DFT results

[r²SCAN+D3(BJ)] AlGa2In3Sb6 (C2): conventional cell volume (24 atoms) = 756.4 Å³
[RPBE] Ga2PAs (R3m): conventional cell volume (hexagonal axes) = 564.0 Å³, number of formula units Z = 6
[PBE+D3(BJ)] cubic cesium silver indium chloride: conventional cell volume = 1169 Å³, number of formula units Z = 4, volume per atom = 29.22 Å³
[r²SCAN+SOC] SnAu3Ag2 (P1): conventional cell volume (Z = 1) = 109.0 Å³
[DFT-r2SCAN] Co6Mn3Ge2As (Immm): conventional cell volume = 277.4 Å³, number of atoms in the cell = 24, volume per atom = 11.56 Å³
[DFT-PBEsol] TiMo (Fd-3m): conventional cell volume = 247.2 Å³, number of atoms in the cell = 16
[DFT-r2SCAN] Ga4Ir4Sr3 (I-43m): conventional cell volume (Z = 2) = 465.5 Å³
[r²SCAN+D3(BJ)] In3TlH4Te4 (P1): conventional cell volume = 349.6 Å³, number of atoms in the cell = 12
[DFT-r2SCAN] RhCu2Al6 (C2/m): conventional cell volume = 294.5 Å³, number of atoms in the cell = 18
[HSE12] HgCs2GeCl6 (Fm-3m): conventional cell volume (40 atoms) = 1199 Å³
[DFT-PBE] ZrPbO2Se (P4/mmm): conventional cell volume = 97.41 Å³, number of atoms in the cell = 5
[PET-OMAD-S (machine-learned potential)] V5Hf (P2/m): conventional cell volume = 85.65 Å³, number of formula units Z = 1
[SevenNet-0 (machine-learned potential)] stolzite (lead tungstate): conventional cell volume = 378.2 Å³, number of atoms in the cell = 24, volume per atom = 15.76 Å³
[DFT-r2SCAN] Ba6AgAu5 (Immm): conventional cell volume = 769.2 Å³, number of formula units Z = 2
[DFT-PBE] Pb2CaCl6 (I4/mmm): conventional cell volume = 549.5 Å³, number of atoms in the cell = 18
[r²SCAN+U] Np2NaF9 (Pnma): conventional cell volume (Z = 4) = 666.2 Å³
[r²SCAN0] scheelite YLF: conventional cell volume (24 atoms) = 281.5 Å³
[Stillinger-Weber (force field)] Cd6S2Se3Te (Cm): conventional cell volume (Z = 2) = 664.0 Å³
[MACE-MPA-0 (machine-learned potential)] Fe3ZnC (Pm-3m): conventional cell volume = 54.24 Å³, number of formula units Z = 1
[r²SCAN+rVV10] NbAlInTe5 (P-1): conventional cell volume (16 atoms) = 510.6 Å³
[DFT-HSE06] PtSTe (F-43m): conventional cell volume (Z = 16) = 1200 Å³
[DFT (LDA)] Sn3Si3C2 (P3m1): conventional cell volume = 137.1 Å³, number of formula units Z = 1
[TPSS] Ga2ScLa (Fm-3m): conventional cell volume (16 atoms) = 359.2 Å³, volume per atom = 22.45 Å³
[DFT-r2SCAN] MgB2Ge2 (Pnnm): conventional cell volume (10 atoms) = 155.1 Å³